Simulation summary

Q: What does r2SCAN give for ScW2Fe9 (R-3m, rhombohedral)?
A: The total magnetic moment per atom is 1.68 μB/atom.

Q: What does r²SCAN+rVV10 give for spinel CuRh2Se4?
A: The total magnetic moment per atom is 0.00 μB/atom.

Task: estimate the r²SCANh result for Ba3CaMg5Bi6 (P31m, trigonal).
Answer: total magnetic moment per atom 0.00 μB/atom

As measured, Co2TiGa (Fm-3m) has a saturation moment per atom of 0.205 μB (L2_1).
Q: What does AM05 give for Co2TiGa (Fm-3m, cubic)?
A: The total magnetic moment per atom is 0.23 μB/atom.